DFT results

YNi3ZnAl in P2/m / DFT-r2SCAN / real part of the dielectric function at 633 nm: -6.9 / ε″(633 nm): 16